rubidium gallium sulfide (RbGaS<sub>2</sub>) (No. 15); r2SCAN+rVV10; conduction-band density-of-states effective mass 0.33 m0; 300 K effective density of conduction-band states N<sub>C</sub> 4.7e+18 cm⁻³; CB1–CB2 separation 0.28 eV; hole eff. mass 1.8 m0; density of states effective mass of holes 3.4 m0; valence band effective density of states N<sub>v</sub> at 300 K 1.6e+20 cm⁻³
RuSb/gallium nitride (0001) stack; r2SCAN with HSE06 band edges (remark: this method failed its lab check); Schottky barrier to the conduction band 0.06 eV; Schottky barrier to the valence band 3.09 eV
holmium nickel germanide (HoNiGe) (No. 62); DFT-r2SCAN; 4p orbital population per Ge atom (occupied states) 3.2; occupied Ge 4p band center relative to the Fermi level -2.87 eV
CaCoGe (P4/nmm), at 3 GPa; LAK; N(E) within ~0.2 eV of E<sub>F</sub> 0.510 states/eV per atom
sapphire (aluminium oxide), complex of a Ca substitutional on Al and a F substitutional on O; DFT-HSE06 (remark: shallow levels aren't counted); most positive stable charge state 2 e; min. stable charge state -2 e
BaGa<sub>2</sub>TeO<sub>6</sub> (No. 15); DFT-r2SCAN; conduction-band Fröhlich electron–phonon coupling constant 4.83; stabilisation energy of the electron polaron 305 meV; hole Fröhlich coupling constant 6.27; effective LO phonon energy ħω_LO 57 meV
Mn-Rh-Zn-Al compound MnRhZnAl<sub>2</sub> (No. 107); DFT-r2SCAN; volume per atom 13.7 Å³ per atom
Pm-3m K3AuO(110) on Fd-3m La2Hf2O7(110); r2SCAN+rVV10 with HSE06 band edges; valence-band edge of K<sub>3</sub>AuO above that of La<sub>2</sub>Hf<sub>2</sub>O<sub>7</sub> 2.78 eV; conduction-band edge of K<sub>3</sub>AuO above that of La<sub>2</sub>Hf<sub>2</sub>O<sub>7</sub> -1.72 eV